crystal  space group  theory  result
AlBiLa2O6  R-3  SevenNet-l3i5 (machine-learned potential)  cell volume V (hexagonal axes) 423.2 Å³; number of formula units Z 3
Al4InSb5  I-4  DFT (PBEsol)  cell volume V 602.7 Å³; number of atoms in the cell 20; volume per atom 30.14 Å³
Mo3Se2S2  C2/m  DFT (PBEsol)  cell volume V 237.3 Å³; number of atoms in the cell 14
CeRbS2  R-3m  SevenNet-0+D3(BJ) (machine-learned potential)  cell volume (hexagonal axes, 12 atoms) 344.1 Å³
Y4HfN5  I4/m  r2SCAN meta-GGA  volume of the conventional unit cell (Z = 2) 277.6 Å³
Ca2MgTe3  Cc  r2SCAN meta-GGA  unit-cell volume (24 atoms) 972.4 Å³
6H-BaO3Tc  -  r2SCAN meta-GGA  volume of the unit cell (30 atoms) 407.1 Å³
FeHf2NbO8  Cmm2  PET-OMat-S (machine-learned potential)  cell volume V (Z = 2) 292.2 Å³; volume per atom 12.17 Å³
Pb4MgSe5  R-3m  r2SCAN meta-GGA  unit cell volume (hexagonal axes, Z = 3) 830.2 Å³
AsClCu2  P3m1  PBE+D3(BJ)  unit cell volume (4 atoms) 72.79 Å³
CuAl2-type NiTa2  -  r2SCAN meta-GGA  unit-cell volume 185.4 Å³; number of formula units Z 4
MgPbS4SnZn  P2/m  r2SCAN meta-GGA  unit cell volume (Z = 1) 169.4 Å³
InScN2  P3m1  PET-OMAD-S (machine-learned potential)  volume of the unit cell 59.07 Å³; number of formula units Z 1
MgGe(BO3)2  R-3  DFT (PBE)  unit cell volume (hexagonal axes, 30 atoms) 271.2 Å³
Cu13O7  C2/m  r2SCAN+U+rVV10  unit cell volume 1042 Å³; number of formula units Z 4
InNb2  I4/mmm  r2SCAN meta-GGA  unit-cell volume (Z = 2) 116.2 Å³
Pt2SiSn  Pmn21  PET-MAD-S 1.6 (machine-learned potential)  volume of the conventional unit cell 138.1 Å³; number of formula units Z 2; volume per atom 17.26 Å³
VRe  Pm-3m  DFT-LDA  unit-cell volume 26.75 Å³; number of formula units Z 1
8H hexagonal perovskite Ba4LiO12Ta3  -  r2SCAN+rVV10  unit cell volume (40 atoms) 550.8 Å³
Al2Ga3N2P3  I-4m2  PET-OMAD-S (machine-learned potential)  volume of the unit cell (Z = 2) 319.6 Å³
Ni2CuSn  Ama2  MACE-MPA-0 (machine-learned potential)  cell volume V 213.7 Å³; number of formula units Z 4
B2NSb  P-6m2  r2SCAN+rVV10  volume of the conventional unit cell (4 atoms) 62.49 Å³
hR24-WB3  R-3m  r2SCAN meta-GGA  cell volume (hexagonal axes) 219.8 Å³; number of atoms in the cell 24
PrIn2Bi  P4/mmm  r2SCAN meta-GGA  volume of the unit cell (4 atoms) 112.5 Å³; volume per atom 28.12 Å³